{"formula": "GaSF", "sg": "Pnnm, No. 58", "case": "point defect As(S), 1-in-8 replacement", "xc": "vdW-DF2", "remark": "doubtful: the cell isn't fully relaxed", "net magnetic moment of the simulation cell (spin only) [μ_B]": 1, "largest on-site spin moment [μ_B]": 0.596}
{"formula": "amorphous TiO2", "case": "holes trapped by the film itself", "xc": "HSE06 hybrid DFT", "remark": "this method missed its lab check; a learned potential made the glass", "σ[ε_vert(+1→0) − E_VBM] over sites [eV]": 0.14}
{"formula": "HfS2", "sg": "R-3m, No. 166", "case": "point defect V(S), 6c site at fractional coordinates (0, 0, 0.21), growth optimized for forming this defect", "xc": "r2SCAN+rVV10 with HSE06 band edges", "remark": "further charges may be stable", "energy of formation for net charge +2 with the electron chemical potential at the VBM [eV]": -0.72, "energy of formation for net charge +1 with the electron chemical potential at the VBM [eV]": 0.73}
{"formula": "Li3Ca2RuO6", "sg": "C2/m, No. 12", "xc": "r2SCAN meta-GGA", "total magnetic moment per atom [μB per atom]": 0.00}
{"formula": "Ag2SnSe2S", "sg": "Cmc21, No. 36", "xc": "r2SCAN+rVV10", "hole effective mass along the a axis [m_e]": 1.2, "hole effective mass along the c axis [m_e]": 1.2, "mh* along b [m_e]": 2.3}
{"formula": "NiIr2F9", "sg": "P321, No. 150", "case": "(01-12) surface plane, top layer a half layer of NiF, then F", "xc": "r2SCAN meta-GGA", "workfunction [eV]": 7.16}
{"formula": "Ni5Pd", "sg": "Pmmn, No. 59", "xc": "r2SCAN meta-GGA", "calculated bandgap energy [eV]": 0.00}
{"formula": "WOTe7Cl5", "sg": "Pcca, No. 54", "xc": "r2SCAN+rVV10 shifted to the HSE06 gap", "n∞": 3.03, "electronic dielectric constant": 9.18, "589 nm refractive index": 3.51, "long-wavelength refractive-index anisotropy": 0.236, "double refraction for 589 nm light": 0.528, "energy at which direct absorption first reaches 1 per micrometre [eV]": 1.60}
{"formula": "Ac3NpO6Cl3", "sg": "P63/m, No. 176", "xc": "r2SCAN meta-GGA", "average electron effective mass [m_e]": 4.50}
{"formula": "rock-salt RbH", "sg": "Fm-3m", "case": "holes", "xc": "HSE06 + SOC", "Seebeck coefficient S at T = 600 K and doping concentration 1e+18 cm⁻³ [uV/K]": 730, "Seebeck coefficient S at T = 600 K and doping concentration 1e+19 cm⁻³ [uV/K]": 532, "Seebeck coefficient S at T = 600 K and doping concentration 1e+20 cm⁻³ [uV/K]": 336, "Seebeck coefficient S at T = 600 K and doping concentration 1e+21 cm⁻³ [uV/K]": 158}
{"formula": "SiAsSe", "sg": "Pnna, No. 52", "xc": "r2SCAN + SOC", "spin splitting of the valence band [meV]": 0.00, "valence-band spin-splitting strength αv [eV Å]": 0.00, "conduction band spin-splitting energy [meV]": 0.00, "k-linear conduction-band spin-splitting coefficient [eV Å]": 0.00}
{"formula": "Sr3Zn4Sn2", "sg": "C2/m, No. 12", "xc": "r2SCAN meta-GGA", "incompressibility [GPa]": 40}
{"formula": "Fe5WSi4", "sg": "P4/mmm, No. 123", "xc": "r2SCAN meta-GGA", "remark": "doubtful: it includes the strain energy of another functional's geometry", "formation energy per atom [eV per atom]": -0.18}
{"formula": "VRuAs", "sg": "F-43m, No. 216", "case": "point defect H(i), in the growth environment that most promotes this defect", "xc": "r2SCAN with HSE06 band edges", "remark": "further charges may be stable", "energy of formation for net charge +1 with the electron chemical potential at the VBM [eV]": 0.95, "energy of formation for net charge -1 with the electron chemical potential at the VBM [eV]": 3.23}
{"formula": "Y3AlO6", "sg": "Cmc21, No. 36", "xc": "r2SCAN meta-GGA", "rms vibrational amplitude of O in the a direction at 298 K [Å]": 0.079, "rms displacement of O along the b axis at 298 K [Å]": 0.076, "root-mean-square displacement of oxygen along the c axis at 298 K [Å]": 0.073}
{"formula": "RbTi2Br6", "sg": "C2/m, No. 12", "xc": "r2SCAN+U+rVV10", "magnitude of the Ti quadrupole coupling constant [MHz]": 30.0, "highest ν_NQR(Ti) [MHz]": 6.16}